Calculated properties

Au2SbO3 [Pnn2] | r2SCAN+rVV10 | conventional cell volume (24 atoms) 365.5 Å³
Fe2Pd6Cu [Fmmm] | r2SCAN | unit cell volume (36 atoms) 508.7 Å³ | volume per atom 14.13 Å³
AgBr (silver(I) bromide) [F4̄3m, no. 216] | PET-OMAD-S (machine-learned potential) | unit cell volume 231.5 Å³ | number of atoms in the cell 8
AsBaLi₂P [I4mm, no. 107] | LDA | unit cell volume (10 atoms) 197.9 Å³
LiNbO₃ (LN) [Pna2₁, no. 33] | r2SCAN | cell volume V 213.4 Å³ | number of atoms in the cell 20
NPW [P3m1, no. 156] | PBEsol | unit-cell volume 36.43 Å³ | number of atoms in the cell 3
Mg4Al6O12S [I-43m] | SevenNet-l3i5+D3(BJ) (machine-learned potential) | cell volume 632.3 Å³ | number of atoms in the cell 46
Nb₂TaW₁₃ [Amm2, no. 38] | PBEsol | cell volume (Z = 2) 511.8 Å³
CuS₃Sc₃Te₂ [P6̄2m, no. 189] | PBEsol | cell volume (9 atoms) 287.1 Å³
Ca₂IrMgO₆ [C2/m, no. 12] | r2SCAN | conventional cell volume 230.4 Å³ | number of formula units Z 2 | volume per atom 11.52 Å³
Ir₃Ni₄Os [P4̄m2, no. 115] | r2SCAN | volume of the unit cell (8 atoms) 98.64 Å³
B₄Li₇NiPd₁₂ [R3, no. 146] | r2SCAN | unit cell volume (hexagonal axes, 72 atoms) 925.9 Å³ | volume per atom 12.86 Å³
AuNiSb₂ [P3̄m1, no. 164] | PET-OMat-S (machine-learned potential) | volume of the unit cell (Z = 1) 83.62 Å³ | volume per atom 20.90 Å³
Ca₂SeTe [P4/mmm, no. 123] | MACE-MPA-0 (machine-learned potential) | conventional cell volume 476.1 Å³ | number of atoms in the cell 16
Zn2SiS4 [I-42m] | r2SCAN+rVV10 | unit cell volume 284.2 Å³ | number of atoms in the cell 14
F₇FeMnNa [C2/c, no. 15] | r2SCAN+U | conventional cell volume (40 atoms) 579.6 Å³
CaMgTe₂ [R3̄m, no. 166] | PBEsol | conventional cell volume (hexagonal axes) 341.4 Å³ | number of formula units Z 3 | volume per atom 28.45 Å³
scheelite-type barium molybdate [I4₁/a, no. 88] | HSE06 | unit cell volume 404.9 Å³ | number of formula units Z 4
HoAu [Cmcm] | r2SCAN | cell volume V 185.0 Å³ | number of formula units Z 4
Ga₃S₇ [Cc, no. 9] | r2SCAN+rVV10 | unit cell volume (160 atoms) 3733 Å³
Co₂Ni₅Pd₂ [C2/m, no. 12] | SevenNet-0 (machine-learned potential) | unit cell volume (Z = 2) 215.2 Å³
Bi₃C₄CsKSe [Pm, no. 6] | r2SCAN+rVV10 | unit cell volume (20 atoms) 522.0 Å³
AuPdTi₈Zn₂ [I4/mmm, no. 139] | r2SCAN+rVV10 | unit cell volume 386.5 Å³ | number of formula units Z 2
In3Al3PN5 [P3m1] | MS-PBEl | volume of the unit cell (Z = 1) 173.2 Å³
CsLi2F3 [I4/mmm] | r2SCAN | unit-cell volume (12 atoms) 161.2 Å³ | volume per atom 13.43 Å³
CaCu₄Si₄Sr [Cmmm, no. 65] | LDA | volume of the conventional unit cell (20 atoms) 314.4 Å³
MgHfO₃ (magnesium hafnate) [R3̄, no. 148] | PBE | unit cell volume (hexagonal axes) 350.6 Å³ | number of atoms in the cell 30
Cd₃MgSTe₃ [R3m, no. 160] | PET-OMat-S (machine-learned potential) | unit cell volume (hexagonal axes) 796.5 Å³ | number of formula units Z 3
Ge₂HfO₈Zr [I4̄, no. 82] | MACE-MPA-0 (machine-learned potential) | unit-cell volume (24 atoms) 257.2 Å³
C₂CrMo₂ [C2/m, no. 12] | r2SCAN | conventional cell volume 111.0 Å³ | number of formula units Z 2 | volume per atom 11.10 Å³
Ag₈EuP₄ [I4/m, no. 87] | PBE+U | conventional cell volume 513.2 Å³ | number of formula units Z 2
TaW₃ [Cmmm, no. 65] | EAM (force field) | cell volume V 130.3 Å³ | number of formula units Z 2